{"compound": "C15H15BF4N2", "space_group": "P21, no. 4", "method": "r²SCAN+rVV10 shifted to the HSE06 gap", "absorption threshold for vertical transitions at α = 1 μm⁻¹ [eV]": 3.88, "computed absorption onset energy minus bandgap [eV]": 0.17, "absorption threshold for vertical transitions at α = 10 μm⁻¹ [eV]": 3.90, "absorption coefficient at 589 nm from direct transitions [per μm]": 0.00, "η_max of an ideal 0.5 μm thick solar cell (direct transitions only) [%]": 0.1}
{"compound": "C14H22Cd2N6O12", "space_group": "P-1, no. 2", "method": "r²SCAN+rVV10 shifted to the HSE06 gap", "absorption threshold for vertical transitions at α = 1 μm⁻¹ [eV]": 5.79, "computed absorption onset energy minus bandgap [eV]": 1.13, "absorption threshold for vertical transitions at α = 10 μm⁻¹ [eV]": 6.08, "absorption coefficient at 589 nm from direct transitions [per μm]": 0.00, "η_max of an ideal 0.5 μm thick solar cell (direct transitions only) [%]": 0.0}
{"compound": "CsTcO4", "space_group": "Pnma, no. 62", "system": "negative charge carriers (e⁻)", "method": "HSE06+SOC", "remark": "The electrons are so heavy that they may hop rather than move in bands, which the calculation assumes", "Seebeck coefficient at 600 K and a carrier concentration of 1e+18 cm⁻³ [μV K⁻¹]": -801, "Seebeck coefficient at 600 K and a carrier concentration of 1e+19 cm⁻³ [μV K⁻¹]": -602, "Seebeck coefficient at 600 K and a carrier concentration of 1e+20 cm⁻³ [μV K⁻¹]": -405, "Seebeck coefficient at 600 K and a carrier concentration of 1e+21 cm⁻³ [μV K⁻¹]": -215}
{"compound": "BiCuP2Se6", "space_group": "R-3, no. 148", "method": "r²SCAN+rVV10 and r²SCAN", "Frohlich constant for electrons": 0.525, "polaronic binding energy of a conduction electron [meV]": 9.4, "e⁻ polaron eff. mass [m₀]": 0.23, "Fröhlich polaron coupling constant for holes": 1.21, "binding energy E_pol of a hole polaron [meV]": 22, "polaron effective mass m_p* (holes) [m₀]": 1.3}
{"compound": "tetragonal CdZnTe2(001) [zincblende (100)] on cubic NaCl(100)", "method": "r²SCAN+rVV10", "separation work [J m⁻²]": 0.221, "minimum atom–atom distance between film and substrate [angstrom]": 2.59, "interface dipole Δ [eV]": 1.08}
{"compound": "LiBa4Sb3O12", "space_group": "Im-3m, no. 229", "method": "r2SCAN meta-GGA", "formation energy per atom [eV per atom]": -2.38}
{"compound": "Ba2TiO4", "space_group": "P21/c", "system": "interstitial Ti", "method": "r²SCAN with HSE06 band edges", "E(4+/3+) - E_VBM [eV]": 2.41, "E_CBM - E(4+/3+) [eV]": 3.32, "E(3+/2+) - E_VBM [eV]": 3.55, "E_CBM - E(3+/2+) [eV]": 2.18, "E(2+/1+) - E_VBM [eV]": 4.24, "E_CBM - E(2+/1+) [eV]": 1.50}
{"compound": "Hf3TaWSi3N (11-22) surface", "space_group": "P-6c2, no. 188", "method": "r2SCAN meta-GGA", "workfunction [eV]": 3.96}
{"compound": "HfPd5As", "space_group": "P4/mmm, no. 123", "method": "r2SCAN meta-GGA", "unscreened intraband plasma energy [eV]": 2.98, "percentage of solar radiation absorbed by an opaque slab [%]": 45, "luminous transmittance of a 10 nm thick film [%]": 16, "bandwidth of hyperbolic dispersion [eV]": 0.00, "average imaginary part of the interband relative permittivity (800–2500 nm)": 25}
{"compound": "devitrite (Na2Ca3Si6O16)", "system": "Al_Si, 2i site at (0.11, 0.9, 0.86)", "method": "r²SCAN with HSE06 band edges", "remark": "further charges may be stable", "ZPL of the conduction-band-to-defect transition (initial charge state 0) [eV]": 4.06, "reorganization energy for electron capture by the q = 0 defect [eV]": 1.50, "mean phonon energy E_ph for capture of an electron by the 0 charge state [meV]": 61, "HR factor S, lower limit (e⁻ capture, charge state 0)": 24.7, "classical electron capture barrier for charge state 0 [eV]": 1.09, "emission maximum assuming radiative electron capture by a center of charge 0 [eV]": 2.56}
{"compound": "CaPdPtGe2", "space_group": "I-4m2", "system": "neutral Ge vacancy, 25-atom cell, from the pure elements", "method": "SevenNet-l3i5 (machine-learned potential)", "energy of formation [eV]": 0.99}
{"compound": "MgMnNi2", "space_group": "Fm-3m, no. 225", "method": "r2SCAN meta-GGA", "K_0 [GPa]": 127}
{"compound": "Sr2MgOsO6", "space_group": "I4/m, no. 87", "method": "HSE06 hybrid DFT", "max. atomic moment [μ_B]": 0.87, "magnetization [T]": 0.00, "ferromagnetic stabilization energy relative to the lowest competing magnetic order [meV per magnetic atom]": -20}
{"compound": "K4Pa3TaN8", "space_group": "R-3m, no. 166", "method": "r2SCAN meta-GGA", "energy above hull (E_hull) [meV/atom]": 65, "atomisation energy per atom [eV per atom]": 5.57, "D_calc [g/cc]": 7.07, "heat of formation with spin-orbit effects included [eV per atom]": -1.290}
{"compound": "ordered CaTe0.25Se0.75", "space_group": "R-3m, no. 166", "method": "r²SCAN+rVV10", "D_calc [g/cc]": 4.00, "E_hull (compound itself excluded from the hull) [meV/atom]": 15, "atomisation energy per atom [eV per atom]": 4.65}
{"compound": "Lu4Zr3O12", "space_group": "P-1", "system": "holes", "method": "r²SCAN+SOC", "remark": "The holes are so heavy that they may hop rather than move in bands, which the calculation assumes", "Seebeck coefficient at 900 K and a carrier concentration of 1e+18 cm⁻³ [μV K⁻¹]": 877, "Seebeck coefficient at 900 K and a carrier concentration of 1e+19 cm⁻³ [μV K⁻¹]": 679, "Seebeck coefficient at 900 K and a carrier concentration of 1e+20 cm⁻³ [μV K⁻¹]": 480, "Seebeck coefficient at 900 K and a carrier concentration of 1e+21 cm⁻³ [μV K⁻¹]": 283}
{"compound": "BaMn2(P2O7)2", "space_group": "P-1, no. 2", "system": "300 K", "method": "r²SCAN+U", "frequency ω at which the normalized cumulative κ_L reaches 50% [1/cm]": 73, "frequency ω at which the normalized cumulative κ_L reaches 90% [1/cm]": 294}
{"compound": "CaZn2GaAl", "space_group": "I-4m2, no. 119", "method": "r2SCAN meta-GGA", "imaginary dielectric function ε_2 (interband only) at 3 eV": 18, "imaginary dielectric function ε_2 (interband only) at 5 eV": 4.9}
{"compound": "BaTiS4 (0 0 1) surface", "space_group": "C2/c, no. 15", "system": "d_slab = 5.6 Å", "method": "r²SCAN+D3(BJ)", "E_vac − E_CBM [eV]": 3.54}
{"compound": "Cs2CaYbP2", "space_group": "P-4m2, no. 115", "method": "r²SCAN+rVV10", "unscreened plasma frequency [eV]": 0.61, "r.m.s. Fermi speed [×10⁵ m/s]": 1.41, "resistivity–mean free path product (ρλ) [×10⁻¹⁶ Ω m²]": 398, "lowest plasma frequency ω_p [eV]": 0.44, "maximum Drude plasma frequency [eV]": 0.68, "ρλ product along the best axis [×10⁻¹⁶ Ω m²]": 331}
{"compound": "C49-TiSi2(010)/Si(001) interface with La substituted for Ti", "system": "1.69×10¹⁴ cm⁻²", "method": "r2SCAN meta-GGA", "remark": "a lone dopant may differ; an idealized interface; this method failed its lab check", "Schottky barrier height for electrons [eV]": 0.36, "hole barrier height [eV]": 0.42}
{"compound": "K3NaS4O10", "space_group": "Pm, no. 6", "method": "DFT (PBEsol)", "average ε_∞": 2.553, "isotropically averaged refractive index n(λ → ∞)": 1.598}
{"compound": "TiWInC", "space_group": "P-6m2, no. 187", "method": "PET-OMAD-S (machine-learned potential)", "atomic volume [Å^3/atom]": 14.3}
{"compound": "K8At5Br3", "space_group": "R-3m, no. 166", "system": "V_Br", "method": "r²SCAN+rVV10 with HSE06 band edges", "remark": "further charges may be stable", "zero-phonon line energy E_ZPL for capture of a hole by the defect with charge 0 [eV]": 2.96, "Franck–Condon shift for hole capture at charge 0 [eV]": 0.43, "mean phonon energy E_ph for capture of a hole by the 0 charge state [meV]": 14, "Huang–Rhys factor (lower bound) for hole capture in the 0 charge state": 29.4, "classical energy barrier for hole capture by multiphonon emission at charge 0 [eV]": 3.76, "vertical emission energy for radiative hole capture by the 0 state [eV]": 2.53}
{"compound": "Ca2Pd6P", "space_group": "Fm-3m", "method": "DFT (PBEsol)", "magnetic moment per atom [μB per atom]": 0.00}
{"compound": "Zr3Rh2IrIn3", "space_group": "P-6", "system": "(11-21) surface", "method": "DFT-LDA", "surface energy per unit area [J m⁻²]": 1.68}
{"compound": "Ir2BeSi", "space_group": "P21, no. 4", "method": "r2SCAN meta-GGA", "shear modulus [GPa]": 102, "E-modulus [GPa]": 269}
{"compound": "HfO2(010) (Pbca)/tetragonal KrF2(101) heterojunction", "method": "r²SCAN+rVV10 with HSE06 band edges", "valence band lineup (HfO2 measured from KrF2) [eV]": 0.67, "conduction band lineup (HfO2 measured from KrF2) [eV]": 2.03}
{"compound": "Hf5ZnSb3", "space_group": "P63/mcm, no. 193", "method": "r2SCAN meta-GGA", "shear modulus [GPa]": 74.4, "E-modulus [GPa]": 187, "lateral contraction ratio ν": 0.26, "D_calc [g/cc]": 12.1, "K [GPa]": 129, "universal elastic anisotropy index": 0.16}
{"compound": "La3YO6", "space_group": "R-3, no. 148", "system": "O_i, optimal growth conditions for forming the defect", "method": "r²SCAN with HSE06 band edges", "formation energy in the +2 charge state with the Fermi level at the valence band maximum [eV]": 1.67, "formation energy in the +1 charge state with the Fermi level at the valence band maximum [eV]": 1.49, "formation energy in the 0 charge state with the Fermi level at the valence band maximum [eV]": 1.48, "formation energy in the -1 charge state with the Fermi level at the valence band maximum [eV]": 3.94, "formation energy in the -2 charge state with the Fermi level at the valence band maximum [eV]": 5.47}
{"compound": "Pb2EuS3", "space_group": "P-3m1", "method": "r²SCAN+rVV10", "imaginary dielectric function ε_2 (interband only) at 0.5 eV": 4.0, "imaginary dielectric function ε_2 (interband only) at 0.75 eV": 4.6, "imaginary dielectric function ε_2 (interband only) at 1 eV": 5.0, "imaginary dielectric function ε_2 (interband only) at 1.25 eV": 4.2, "imaginary dielectric function ε_2 (interband only) at 1.5 eV": 1.9, "imaginary dielectric function ε_2 (interband only) at 2 eV": 2.3}
{"compound": "K6ZnSe4", "space_group": "P63mc, no. 186", "method": "DD-RSH-CAM with spin-orbit coupling", "computed band gap [eV]": 3.64}